compound, symmetry, system, lab value, functional, remark, result
Sn on BeTe(001), -, -, -, r²SCAN with HSE06 band edges, this method failed a lab check: a barrier's change between two contacts on one III–V crystal; this method failed a lab check: a barrier's change between two nitrides or other such compounds on Si or Ge, n-type SBH 1.58 eV; p-type SBH 0.83 eV
NiPtAs2, P-3m1, -, -, r²SCAN, -, mean atomic volume 15.9 A^3/atom
Al1 Rh1 Si2 Sr1, I4̄m2, -, -, r²SCAN, -, ε_2 at 0.5 eV excluding the intraband (Drude) term 27; ε_2 at 0.75 eV excluding the intraband (Drude) term 23; ε_2 at 1 eV excluding the intraband (Drude) term 23; ε_2 at 1.25 eV excluding the intraband (Drude) term 20; ε_2 at 1.5 eV excluding the intraband (Drude) term 15; ε_2 at 2 eV excluding the intraband (Drude) term 18
V2CO, P63/mmc, -, -, PBEsol+DMFT, -, long-time d-shell moment in the paramagnet (maximum over sites) 0.213 μB; largest instantaneous d-shell magnetic moment 1.767 μB; QP mass enhancement 1.337
F1 Ir1 S1, P3m1, -, -, r²SCAN+rVV10, -, E_exf per unit area 26.2 meV Å⁻²; exfoliation energy per atom 85 meV per atom; vacuum potential jump across the isolated layer 0.94 eV; layer thickness between outermost atomic planes 2.32 angstrom
cubic Na3Sb, Fm-3m, +0.5% uniaxial strain along [001], "Na3Sb (hexagonal, P63/mmc): band gap 1.1 eV (n-type photocathode)", revM06, -, calculated E_gap 2.67 eV
C₅H₉N₃S, P1̄, -, -, r²SCAN+rVV10 shifted to the HSE06 gap, -, n(0) 1.89; optical dielectric constant 3.57; refractive index n (λ = 589 nm) 2.00; double refraction at long wavelengths 0.740; Δn at 589 nm 0.954; direct absorption onset at α = 1 μm⁻¹ 3.62 eV
Mg2PtSi, P63/mmc, -, -, r²SCAN, -, "5d orbital population per Pt atom (occupied states) 9.2; platinum 5d band centre (filled states only, Fermi level at zero) -4.89 eV; 3p orbital population per Si atom (occupied states) 3.6; silicon 3p band centre (filled states only, Fermi level at zero) -4.19 eV"
Cu1 O1 Ti3, Cmcm, (131) surface, -, r²SCAN, -, E_surf 2.08 J/m2
Bi1 O3 Y1, Pnma, O interstitial, -, HSE, further charges may be stable, E(0/2−) - E_VBM 0.93 eV; E_CBM - E(0/2−) 3.01 eV
Be1 Hg3 S3 Te1, R3m, "-2.4% strain along [11̄00], no Poisson relaxation", -, r²SCAN, -, calculated E_gap 0.71 eV
NH4NiGa2(PO4)3·2H2O, C2/c, -, -, r²SCAN+U, -, E_above_hull 0.0 meV per atom; density 3.13 g/cm^3
Y2Ru5Ga9, I4/mmm, -, -, r²SCAN, -, average interband contribution to Im(ε) in the 800–2500 nm range 19
Cs3PO3S, P21/m, -, -, r²SCAN shifted to the HSE06 gap, -, refractive index n along [010] at λ = 589 nm 1.76; index of refraction at 589 nm for light polarized 46° from the c-axis 1.76; refractive index for 589 nm light polarised at an angle of 38° to the a-axis 1.82
InP/InₓGa₁₋ₓAs (x = 0.5) heterojunction (substrate: InP(110)), -, -, -, HSE06 + SOC, -, CBO (In₀.₅Ga₀.₅As relative to InP) -0.295 eV; VBO (InP relative to In₀.₅Ga₀.₅As) -0.446 eV; calculated band gap E_g of InP 1.384 eV; calculated band gap E_g of In₀.₅Ga₀.₅As 0.644 eV
Ga5Al4, I4/mmm, -, -, r²SCAN, -, width of the hyperbolic region 0.00 eV; average interband contribution to Im(ε) in the 800–2500 nm range 81
LaCu2GeSi, I4mm, -, -, r²SCAN, -, unscreened Drude ħω_p 5.02 eV; lowest bare plasma energy over all polarisations 4.94 eV; lowest plasmon energy ħω_pl 14.83 eV; solar energy absorption of an opaque layer 47 %; T_vis of a 10 nm film 28 %; width of the hyperbolic region 0.00 eV
wurtzite-stannite Cu₂HgGeS₄, Pmn2₁, "Ge on the Cu site, at the chemical potential limit most favorable to the defect", -, r²SCAN with HSE06 band edges, further charges may be stable, energy of formation for net charge +3 with the electron chemical potential at the VBM 0.43 eV; energy of formation for net charge +2 with the electron chemical potential at the VBM 0.70 eV; energy of formation for net charge +1 with the electron chemical potential at the VBM 0.91 eV
In3AlO6, R-3, -, -, Boltzmann equation in r²SCAN, -, "relative coherence contribution to the lattice thermal conductivity at 300 K (r2SCAN) 4.00 %; ratio of largest to smallest principal lattice thermal conductivity at 300 K from the phonon Boltzmann equation at the r²SCAN level 1.21; lowest directional κ_L at 300 K (r2SCAN, phonon BTE) 11.24 W m-1 K-1; mean phonon Γ/ω (r2SCAN, 300 K) 1.7 %; r2SCAN BTE lattice thermal conductivity at 300 K, averaged over x, y and z 12.82 W m-1 K-1"
α-Sr3(PO4)2, R-3m, "C on O's site, site 6c at 0 0 0.33", -, r²SCAN with HSE06 band edges, further charges may be stable, ZPL energy for hole capture by the -1 charge state 4.18 eV; reorganisation energy λ for hole capture by a centre of charge -1 1.35 eV; average vibrational quantum for hole capture by a center of charge -1 70 meV; lower-bound Huang-Rhys factor for capture of a hole by the defect with charge -1 19.1; classical barrier height E_b for nonradiative h⁺ capture at q = -1 1.49 eV; vertical emission energy for radiative hole capture by the -1 state 2.83 eV
chromium(II) bromide (CrBr₂), C2/m, -, -, r²SCAN + SOC, -, anisotropy constant K 0.51 MJ/m³; MCA energy 0.26 meV per magnetic atom
As2 Ca1 Co1 Fe1, I4̄m2, -, -, r²SCAN, -, V_zz at the Ca nucleus -0.63 ×10²¹ V/m²; Ca quadrupolar asymmetry parameter η_Q 0.18; Ca quadrupolar coupling constant C_Q (absolute value) 0.618 MHz; highest zero-field quadrupole resonance frequency of the Ca nuclei 0.132 MHz; V_zz at the Fe nucleus -2.81 ×10²¹ V/m²; Fe quadrupolar asymmetry parameter η_Q 0.93
PbMnBr6, P-31m, -, -, r²SCAN+U+rVV10, -, magnetic moment 0.38 μB per atom
Au1 Ga3 Sr1, I4mm, -, -, r²SCAN, -, width of the hyperbolic region 0.00 eV; average interband contribution to Im(ε) in the 800–2500 nm range 27
Al1 Au4 Ca1 Sc2, R3̄m, -, -, r²SCAN, -, average Ca Bader charge 1.40 e; average Sc Bader charge 1.63 e; average Au Bader charge -1.54 e; average Al Bader charge 1.49 e
full-Heusler Co₂FeGa(110) on top of tetragonal MgSiAs₂(101), -, -, -, r²SCAN+rVV10, -, minimum distance across the interface d_min 2.21 angstrom; dipole-induced potential shift at the interface 0.49 eV
Ga3 Li2 Ru1, R3̄m, -, -, GGA-PBEsol, -, mean atomic volume 15.9 A^3/atom
ZnGa17N18, Cm, -, -, r²SCAN, -, density 6.08 g/cm^3; formation energy ΔE_cp relative to the most competing phases 36 meV per atom; crystal binding energy relative to isolated atoms 4.36 eV per atom; N(E_F) 0.13 per eV per atom
Lu1 Os2 Si2, I4/mmm, -, -, r²SCAN, "metallic, and in good metals electrons carry most of the heat", Pugh's ratio B/G 2.16; longitudinal wave velocity 4.93 km/s; shear wave velocity 2.64 km/s; Debye velocity 2.95 km/s; characteristic Debye temperature Θ 346 K; minimum lattice thermal conductivity 0.88 W m-1 K-1
Ga1 Ge4 La2 Rh3, P4̄m2, -, -, r²SCAN, -, electronic density of states at the Fermi level N(E_F) 0.53 per eV per atom
C3 Hf1 Ta3, R3m, "Nb incorporated on the Ta sublattice (site 3 of 3), 1 in every 12 substituted", -, HSE, -, energy of substitution 0.09 eV
P-3m1 Ti2O(10-10) on P42/mnm NiF2(100), -, -, -, r²SCAN+rVV10, -, minimum distance across the interface d_min 1.90 angstrom; dipole-induced potential shift at the interface -2.38 eV